DFT results

Ga₂S₂Te (space group Cc) by r2SCAN+rVV10 => field gradient Vzz (Te) -22.5 ×10²¹ V/m², field gradient's asymmetry (Te) 0.56
CuLa₂Zn (space group P4/mmm) by r2SCAN => reflectance (450 nm) 55 %, reflectance (550 nm) 58 %, reflectance (633 nm) 56 %, reflectance (650 nm) 57 %